Calculated properties

According to r2SCAN meta-GGA, PbSe2 (Pbcn) has a unit-cell volume of 374.3 Å³ and a number of formula units Z of 4.
At the r2SCAN meta-GGA level, Pb2Li6O7 (P-1) shows a cell volume (Z = 1) of 170.5 Å³.